Computed values

When GdY(PO<sub>4</sub>)<sub>2</sub> (space group No. 119) is calculated with DFT (r2SCAN), the total magnetic moment per atom is 0.6 μB/atom. We ran DFT (r2SCAN) on AgIrF5 (space group C2/c) and found that its distance to the convex hull is 0.0 meV per atom, its cohesive energy (E<sub>coh</sub>) is 3.61 eV per atom, its density ρ is 5.97 g/cm³ and its spin-orbit-corrected formation energy per atom is -1.579 eV per atom. We ran DFT (r2SCAN) on Zr<sub>2</sub>Nb<sub>2</sub>C<sub>3</sub> (space group No. 12) and found that its density ρ is 6.95 g/cm³, its energy relative to the most stable decomposition products is -7 meV per atom, its cohesive energy (E<sub>coh</sub>) is 7.56 eV per atom and its electronic density of states at the Fermi level N(E<sub>F</sub>) is 0.30 per eV per atom. We ran MACE-MPA-0 (machine-learned potential) on Na<sub>2</sub>BaSnBr<sub>6</sub> (space group No. 146) and found that its lowest zone-centre optic mode frequency (negative when imaginary) is 44.84 cm⁻¹. We ran DFT (r2SCAN) on the (001) surface of Zr5In4Al (space group P4/mmm) and found that its surface energy γ is 1.8 J/m². We ran DFT (r2SCAN) on NiB4 (space group R-3m) and found that its shear elastic modulus is 172 GPa and its elastic modulus is 422 GPa. We ran PBEsol+DMFT at 600 K with a fixed double counting, paramagnetic on FeRu<sub>3</sub> (space group No. 194) and found that its gap in the paramagnetic DMFT spectral function is 0.0 eV, its ratio of the DMFT effective mass to the band mass is 1.39, its linear specific-heat coefficient γ (DMFT, per f.u.) is 10.9 mJ/(mol K²), its largest DMFT instantaneous on-site magnetic moment (z component) is 2.00 μB and its maximum persistent local moment μ<sub>loc</sub> (one Cartesian component, paramagnetic DMFT) is 0.53 μB. When Cs<sub>2</sub>Ca<sub>2</sub>(SO<sub>4</sub>)<sub>3</sub> (space group No. 198) is calculated with DFT (r2SCAN), the shear elastic modulus is 24 GPa and the elastic modulus is 60 GPa.